{"compound": "stannite CdCu₂GeTe₄", "method": "r2SCAN+rVV10", "net spin moment [μ_B/atom]": 0.00}
{"compound": "V-Pd-Ga compound V₂Pd₉Ga", "space_group": "P4/mmm", "method": "r2SCAN meta-GGA", "net spin moment [μ_B/atom]": 0.00}
{"compound": "Ag2CdSnS4", "space_group": "I-42m", "system": "holes", "method": "HSE06+SOC", "S at carrier concentration 1e+18 cm⁻³ and T = 900 K [uV/K]": 732, "S at carrier concentration 1e+19 cm⁻³ and T = 900 K [uV/K]": 535, "S at carrier concentration 1e+20 cm⁻³ and T = 900 K [uV/K]": 340, "S at carrier concentration 1e+21 cm⁻³ and T = 900 K [uV/K]": 168}
{"compound": "ordered Ge₀.₅Si₀.₅O₂", "space_group": "I4̄", "method": "r2SCAN meta-GGA", "theoretical smallest valence-to-conduction band separation at the same k-point [eV]": 5.64}
{"compound": "La4Rh3Cu", "space_group": "Pmm2", "method": "r2SCAN meta-GGA", "heat of formation [eV per atom]": -0.64}
{"compound": "lanthanum bismuth oxide (LaBiO₄)", "space_group": "C2/c", "method": "DFT (PBEsol)", "wavenumber of the lowest-lying optical phonon at the Brillouin zone centre (negative if imaginary) [cm⁻¹]": 91.67}
{"compound": "wurtzite zinc sulphide", "system": "+1% equibiaxial strain in (101̄0)", "lab value": "unstrained ZnS (phase not stated): thermal conductivity 0.27 W/(cm K) (300 K, pulse method); unstrained ZnS (wurtzite, P63mc): thermal conductivity 27 W/(m K) (in the basal plane); unstrained ZnS (zincblende, F-43m): thermal conductivity 26.4 W/(m K) (273 K, natural mineral)", "method": "DFT (PBEsol)", "wavenumber of the lowest-lying optical phonon at the Brillouin zone centre (negative if imaginary) [cm⁻¹]": 71.49, "lattice thermal conductivity at 300 K, averaged over x, y and z [W/mK]": 38.36, "κL (⊥ c, 300 K) [W/mK]": 37.61, "lattice thermal conductivity in the c direction at 300 K [W/mK]": 39.86, "mean κ_lat of the monoisotopic crystal at T = 300 K [W/mK]": 42.81}
{"compound": "Mo-Rh-Ir compound MoRh₂Ir", "space_group": "Amm2", "system": "193Ir nuclear gamma resonance (NGR) spectrum", "method": "r2SCAN meta-GGA", "Ir IS vs. Ir metal [mm/s]": 0.90}